Computed values

Task: estimate the SCAN result for PbCdSTe in R3m.
Answer: me* 0.38 m_0

Task: estimate the r²SCAN+rVV10 result for a film of BiOCl (001) [P4/nmm] on BiOF (001) [P4/nmm].
Answer: interface separation energy 0.373 J/m², minimum distance across the interface d_min 3.31 Å and interface dipole potential -0.0372 eV

Task: estimate the r²SCAN result for a neutral As-site vacancy in famatinite-type Cu₃AsSe₄ (As-rich chemical potentials).
Answer: formation energy E_f 1.59 eV

Q: What does r²SCAN+rVV10 give for RbBi in P2₁/c, No. 14?
A: The E_f is -0.48 eV atom⁻¹.